Ga₃As₂Sb in #156 by SCAN → volume of the conventional unit cell (Z = 1) 148.1 Å³, volume per atom 24.68 Å³
SrMgCd₂Zn₂ in #164 by PET-OMAD-S (machine-learned potential) → unit cell volume 135.3 Å³, number of formula units Z 1, volume per atom 22.55 Å³
Ag₂CdGeSe₂Te₂ in #5 by DFT (PBEsol) → unit cell volume (16 atoms) 452.3 Å³, volume per atom 28.27 Å³
Ge₂Sb₂S₅ in #164 by r2SCAN+D4 → volume of the unit cell (9 atoms) 208.4 Å³
willemite-II silicon nitride in #220 by SevenNet-0+D3(BJ) (machine-learned potential) → volume of the unit cell (28 atoms) 267.7 Å³
Bi₄SeTe₅ in #10 by HSE06+D3 → unit-cell volume 335.7 Å³, number of formula units Z 1
Mo₂CuAl₅ in #115 by r2SCAN meta-GGA → volume of the unit cell 115.2 Å³, number of formula units Z 1
BeHgZn2Te4 in P-4m2 by r2SCAN meta-GGA → unit cell volume 228.9 Å³, number of formula units Z 1
CrOF in #131 by r2SCAN+rVV10 → cell volume V (Z = 4) 140.2 Å³
Cs2NaCrI6 in P-3m1 by r2SCAN+U+rVV10 → volume of the unit cell (Z = 1) 406.3 Å³
CoCu₂Al in #10 by DFT (PBE) → volume of the conventional unit cell 48.17 Å³, number of atoms in the cell 4, volume per atom 12.04 Å³
Ba₂SrHgO₄ in #10 by DFT (PBEsol) → unit cell volume 150.3 Å³, number of formula units Z 1
NbWZr₂S₈ in #156 by r2SCAN+D3(BJ) → cell volume 246.3 Å³, number of formula units Z 1
Ta₂W₂MoS₁₀ in #8 by rVV10 → unit-cell volume (Z = 2) 571.0 Å³, volume per atom 19.03 Å³
cobalt distannide (CoSn₂) in #70 by DFT (PBEsol) → cell volume (Z = 16) 858.8 Å³, volume per atom 17.89 Å³
CuAsH4 in Cmmm by DFT-LDA → unit-cell volume 102.0 Å³, number of formula units Z 2, volume per atom 8.498 Å³
Ti₂NbGa₄ in #139 by r2SCAN meta-GGA → volume of the unit cell 221.5 Å³, number of formula units Z 2
Sc₄Ru₃Fe in #139 by MACE-MPA-0 (machine-learned potential) → unit cell volume (Z = 2) 263.7 Å³
RuO2 in Fm-3m by DFT (PBEsol) → volume of the conventional unit cell 108.7 Å³, number of atoms in the cell 12
PdSi₉ in #164 by r2SCAN meta-GGA → conventional cell volume (80 atoms) 1566 Å³
Zr₈Zn₃CdO₂ in #1 by HSE06 hybrid DFT → unit cell volume 253.0 Å³, number of formula units Z 1, volume per atom 18.07 Å³
zinc silicate (Zn₂SiO₄) in #227 by OFR2 → cell volume (56 atoms) 543.5 Å³, volume per atom 9.705 Å³
GaAlNSb in #115 by DFT-LDA → unit cell volume (8 atoms) 143.2 Å³
GeSi₂N₄ in #11 by DFT (PBE) → cell volume V (14 atoms) 157.9 Å³, volume per atom 11.28 Å³